DFT results

Ra3La(BO3)3 (R-3) | r2SCAN | unit cell volume (hexagonal axes, 96 atoms) 1531 Å³ | volume per atom 15.95 Å³
ordered NaSn$_{0.5}$Ge$_{0.5}$Br$_{3}$ (#146) | PBEsol | unit cell volume (hexagonal axes, 30 atoms) 920.5 Å³
Ca$_{2}$Au$_{3}$Sb$_{3}$O$_{8}$ (#155) | PBE | volume of the unit cell (hexagonal axes, 48 atoms) 734.8 Å³
wurtzite AlN (#186) | BEEF-vdW | unit-cell volume (4 atoms) 42.59 Å³
KHgF$_{2}$ (#6) | r2SCAN | volume of the unit cell 183.2 Å³ | number of atoms in the cell 8 | volume per atom 22.90 Å³
RuCu (#12) | PBE | cell volume V (8 atoms) 104.3 Å³
LaAu$_{7}$O$_{12}$ (#204) | r2SCAN | cell volume V 506.3 Å³ | number of atoms in the cell 40 | volume per atom 12.66 Å³
LaRu$_{2}$ (#194) | r2SCAN | unit cell volume (12 atoms) 226.0 Å³ | volume per atom 18.83 Å³
KScTe$_{2}$ (#166) | WC | unit cell volume (hexagonal axes) 379.6 Å³ | number of atoms in the cell 12
Ruddlesden-Popper Ba2PbO4 (I4/mmm) | PET-OMat-S (machine-learned potential) | conventional cell volume 258.5 Å³ | number of atoms in the cell 14
V$_{2}$Ni$_{2}$Rh (#12) | r2SCAN | unit-cell volume (Z = 2) 122.1 Å³
36H-SiC | EDIP (force field) | unit-cell volume (72 atoms) 747.2 Å³ | volume per atom 10.38 Å³
Hf$_{3}$Nb$_{3}$Al$_{2}$C$_{4}$ (#156) | r2SCAN | unit-cell volume (12 atoms) 171.2 Å³
Rb$_{15}$Sc$_{7}$Ir$_{8}$O$_{30}$ (#12) | HSE06 | cell volume V (120 atoms) 1692 Å³ | volume per atom 14.10 Å³
SbI$_{3}$Cl$_{7}$F (#1) | PBE+D3(BJ) | volume of the unit cell 376.0 Å³ | number of atoms in the cell 12
BiPo$_{2}$Te$_{3}$ (#63) | r2SCAN+rVV10 | unit-cell volume 819.8 Å³ | number of atoms in the cell 24